Formula & Space group & System & Method & Remark & Result \\
\hline
ordered PbHf0.5Zr0.5O3 & Fm-3m & - & DFT (PBEsol) & without LO-TO splitting & ω_max(Γ) 841 cm-1 \\
CoNbSi & Pnma & - & r²SCAN+rVV10 & - & enthalpy of formation -0.7 eV/atom \\
Ga10La2Zn & I4/mmm & - & r2SCAN meta-GGA & - & La 5d projected DOS at the Fermi level (states/eV per La atom) 0.33; La 4f projected DOS at the Fermi level (states/eV per La atom) 0.14; Zn 3d projected DOS at the Fermi level (states/eV per Zn atom) 0.011; Ga 4s projected DOS at the Fermi level (states/eV per Ga atom) 0.059; Ga 4p projected DOS at the Fermi level (states/eV per Ga atom) 0.16 \\
Mo5Si2V & P-4m2 & - & r2SCAN meta-GGA & - & mean density of states in a window of roughly ±0.2 eV centred on EF 0.470 states/eV per atom \\
fluorite O2Pa & - & - & r2SCAN meta-GGA & - & reflectance trough wavelength 490 nm; reflectivity at the dip 0.0 % \\
ordered In0.25Ga0.75P0.25As0.75 & R3m & - & CHGNet 0.3.0 (machine-learned potential) & without LO-TO splitting & ω_max(Γ) 217 cm-1 \\
Ge2Pd6Te & P-62m & - & r²SCAN+rVV10 & - & V/N 16 A^3/atom \\
Au8PdY2 & Immm & - & r2SCAN meta-GGA & - & intensity reflection coefficient at 450 nm 50 %; intensity reflection coefficient at 550 nm 54 %; intensity reflection coefficient at 633 nm 53 %; intensity reflection coefficient at 650 nm 53 % \\
Ni2GeSi & Pmc21 & - & DFT (PBEsol) & - & enthalpy of formation -0.5 eV/atom \\
Fm-3m Ag(110) on Pbcn CaB2O4(001) & - & - & r²SCAN+rVV10 with HSE06 band edges & this method failed a lab check: a barrier's change between two metals on one substrate & electron Schottky barrier 3.01 eV; hole Schottky barrier 4.21 eV \\
Rh & R-3m & (0001) surface, 19.6 Å film & rev-vdW-DF2 & doubtful: it includes the strain energy of another functional's geometry & surface formation energy 2.4 J/m2 \\
Ag2In2TeS3 & C2 & - & AMSET without the carriers' screening of phonons (r²SCAN's bands fitted to HSE06's, with spin-orbit coupling) & - & fraction of electron scattering due to polar phonons in the pure crystal at 600 K 93 %; best-to-worst-axis S²σ ratio at 600 K from AMSET, at the electron concentration that maximizes the best-axis S²σ 1.1; maximum n-type power factor along the best axis at 600 K (AMSET) 5.0 μW/(cm K²); AMSET n-type conductivity at 600 K for n = 10¹⁹ cm⁻³ 176 S/cm; μe (n = 10¹⁹ cm⁻³, 600 K, AMSET) 110 cm²/(V s) \\
Cl6InIr & C2 & - & r²SCAN+SOC & - & energy separation of the spin-split valence bands 43 meV; spin splitting of the conduction band 26 meV; conduction-band spin-splitting constant α 0.08 eV Å \\
Hf3Sn2S2Se8 & P-3m1 & Ga substituting for Sn, 1 in 6 & mBEEF & doubtful: the moment doesn't fit the electron count, so bands are partly filled on this k-mesh & total spin moment ms of the cell 0.746 Bohr magnetons; largest atomic spin magnetic moment 0.172 Bohr magnetons \\
Au2CrO6Pt & Pc & - & r²SCAN+U & the magnetic order is undecided & net magnetic moment μ 0.2 Bohr magnetons per atom \\
Co6GaGe & P4/mmm & (101) surface & r2SCAN meta-GGA & - & work function 4.7 eV \\
Ir3Ni & Cmmm & - & r2SCAN meta-GGA & - & N(EF) including spin-orbit coupling 0.98 per eV per atom; E_coh with spin-orbit coupling 5.90 eV/atom \\
In3MgTi2 & P4/mmm & - & r2SCAN meta-GGA & - & interband part of Im ε(ω) at a photon energy of 3 eV 18; interband part of Im ε(ω) at a photon energy of 5 eV 9.2 \\
FeO5S & C2/c & - & r²SCAN+U & - & modulus of rigidity 37.7 GPa; elastic modulus (E) 93.7 GPa; Poisson's ratio 0.24; ρ_calc 3.42 g/cm3; incompressibility K 59.1 GPa; elastic anisotropy index Aᵁ 1.4 \\
CoGeMn2 & F-43m & - & r2SCAN meta-GGA & - & mean density of states in a window of roughly ±0.2 eV centred on EF 0.432 states/eV per atom; mean Fermi velocity ⟨vF⟩ 4.341 10⁵ m/s; near-EF spin polarization -15.18 %; largest atomic spin magnetic moment 3.798 Bohr magnetons \\
MoVSe4 & P-6m2 & - & r²SCAN+rVV10 & - & lowest zone-centre optic mode frequency (negative when imaginary) 24.30 cm-1 \\
LaS4Sc2 & Cmcm & - & r2SCAN meta-GGA & - & C_abs/V of a small sphere in water (400–700 nm) 2.0 μm²/μm³; C_abs/V of a small sphere in water (700–1350 nm) 14 μm²/μm³ \\
BiIrBr6 & C2 & - & r²SCAN+rVV10 & - & energy above hull (E_hull) 34 meV atom⁻¹; cohesive energy 2.95 eV/atom; ρ_calc 5.90 g/cm3; formation energy with SOC -0.524 eV/atom \\
In2O3 & C2/m & -3% uniaxial strain along [100] & DFT (PBEsol) & - & total energy per atom referenced to zero strain 3.579 meV atom⁻¹; uniaxial tensile stress (negative in compression) -3.087 GPa \\